Simulation summary

GaSb (110)/InGaSb2 (112) [zincblende (110)] interface, lattice match 2 by r2SCAN+rVV10 with dielectric-dependent hybrid r2SCAN band edges (remark: not checked against measurements) → valence band discontinuity ΔEv (positive if higher in GaSb) -0.11 eV, conduction band discontinuity ΔEc (positive if higher in GaSb) 0.41 eV
I4/mmm Cs2HgO2(101) on F-43m GaAs(100), fit 2 by r2SCAN+rVV10 with HSE06 band edges → valence band discontinuity ΔEv (positive if higher in Cs2HgO2) -1.26 eV, conduction band discontinuity ΔEc (positive if higher in Cs2HgO2) 0.842 eV
RbAu (110)/RbHgF3 (110) interface by r2SCAN+rVV10 with HSE06 band edges → valence band discontinuity ΔEv (positive if higher in RbAu) 2.35 eV, conduction band discontinuity ΔEc (positive if higher in RbAu) 0.31 eV
ThNiSn (110)/SnO2 (100) interface by r2SCAN+rVV10 with HSE06 band edges → valence band discontinuity ΔEv (positive if higher in ThNiSn) 2.99 eV, conduction band discontinuity ΔEc (positive if higher in ThNiSn) 0.371 eV
Bi2O2S (110)/Ge2Sb2Te5 (0001) interface by r2SCAN+rVV10 with HSE06 band edges → valence band discontinuity ΔEv (positive if higher in Bi2O2S) -0.48 eV
ScAl3N4 (010) [wurtzite (11-20)]/CuAlS2 (101) interface by r2SCAN+rVV10 with HSE06 band edges → valence band discontinuity ΔEv (positive if higher in ScAl3N4) -0.765 eV, conduction band discontinuity ΔEc (positive if higher in ScAl3N4) 1.14 eV
P4/nmm ThOS(001) on Pnma CaTiO3(010) by r2SCAN+rVV10 with HSE06 band edges → valence band discontinuity ΔEv (positive if higher in ThOS) -0.37 eV, conduction band discontinuity ΔEc (positive if higher in ThOS) -2.45 eV
InVO4 (011)/ZnO (11-20) interface by r2SCAN+rVV10 with HSE06 band edges → valence band discontinuity ΔEv (positive if higher in InVO4) -0.955 eV, conduction band discontinuity ΔEc (positive if higher in InVO4) 1.17 eV
SrZrN2 (10-14)/PbS (110) interface by r2SCAN+rVV10 with HSE06 band edges → valence band discontinuity ΔEv (positive if higher in SrZrN2) -0.289 eV, conduction band discontinuity ΔEc (positive if higher in SrZrN2) 0.415 eV
LiCl (100)/Ba2ZrS4 (001) interface by r2SCAN+rVV10 with HSE06 band edges → valence band discontinuity ΔEv (positive if higher in LiCl) -2.37 eV, conduction band discontinuity ΔEc (positive if higher in LiCl) 4.16 eV
BeO (0001)B/MgO2H2 (0001) interface, lattice match 2 by r2SCAN+rVV10 with HSE06 band edges → valence band discontinuity ΔEv (positive if higher in BeO) 0.997 eV, conduction band discontinuity ΔEc (positive if higher in BeO) 4.05 eV